When AgSb₃ [R3̄m, no. 166] is calculated with r2SCAN, the volume of the unit cell (hexagonal axes) is 315.8 Å³, the number of formula units Z is 3 and the volume per atom is 26.31 Å³.

When ordered BaCa₂PSb₀.₅As₀.₅ [I4mm, no. 107] is calculated with SevenNet-l3i5 (machine-learned potential), the volume of the unit cell (20 atoms) is 767.3 Å³.

When RbCd4As3 [R-3m] is calculated with r2SCAN+rVV10, the volume of the unit cell (hexagonal axes) is 641.0 Å³ and the number of atoms in the cell is 24.

When Li₂VSe₂ [Fmm2, no. 42] is calculated with PET-OMat-S (machine-learned potential), the volume of the unit cell (40 atoms) is 826.1 Å³ and the volume per atom is 20.65 Å³.

We ran r2SCAN+U+rVV10 on MnBrCl [Pmn2₁, no. 31] and found that its volume of the unit cell (Z = 2) is 144.4 Å³.

We ran optB86b-vdW on ZrCl [R-3m] and found that its volume of the unit cell (hexagonal axes, Z = 6) is 269.2 Å³.

We ran r2SCAN on TaNbFe [I4mm, no. 107] and found that its volume of the unit cell (6 atoms) is 95.28 Å³ and its volume per atom is 15.88 Å³.

When A15 V3Sn [Pm-3n] is calculated with PET-MAD-S 1.6 (machine-learned potential), the volume of the unit cell is 119.7 Å³ and the number of formula units Z is 2.

When Sn2Ge3Se2Te3 [Cm] is calculated with PBEsol, the volume of the unit cell is 532.5 Å³ and the number of formula units Z is 2.

We ran PBEsol on Ti3Nb3W2Al4 [I4/mmm] and found that its volume of the unit cell (24 atoms) is 386.4 Å³ and its volume per atom is 16.10 Å³.

We ran LDA on ordered AlP₀.₇₅Sb₀.₂₅ [P3m1, no. 156] and found that its volume of the unit cell (8 atoms) is 175.3 Å³.

When NaCl-type GdN is calculated with rev-vdW-DF2, the volume of the unit cell is 122.1 Å³, the number of formula units Z is 4 and the volume per atom is 15.26 Å³.